At the r2SCAN+rVV10 level, RhF4 (space group P21/c) shows a phonon free energy at 50 K of 60 meV/atom, a phonon free energy at 100 K of 58 meV/atom, a phonon free energy at 200 K of 47 meV/atom, a phonon free energy at 298 K of 28 meV/atom, a phonon free energy at 600 K of -68 meV/atom and a phonon free energy at 1000 K of -250 meV/atom.

According to optB88-vdW, trigonal Ca₂SCl₂ (space group No. 164) has a lowest zone-centre optic mode frequency (negative when imaginary) of 93.27 cm^-1.

At the r2SCAN+rVV10 with HSE06 band edges level, N on S's site in BaLaAgSe2S (space group Cmcm) shows a ZPL of the conduction-band-to-defect transition (initial charge state 0) of 1.86 eV, a reorganisation energy λ for electron capture by a centre of charge 0 of 0.63 eV, an avg. phonon energy (e⁻ capture at q = 0) of 17 meV, a lower bound on the HR factor for electron capture at charge 0 of 36.7, a classical barrier for electron capture by multiphonon emission at a center of charge 0 of 0.60 eV and a luminescence band maximum for radiative capture of an electron by the defect with charge 0 of 1.23 eV.

At the DFT (r2SCAN) level, tetragonal Ba₂Rh₃PdSb₄ (space group No. 115) shows a CIE L* of 72, a redness (a*) of 1, a b* value of 15 and a chroma in the CIE L*a*b* colour space of 15.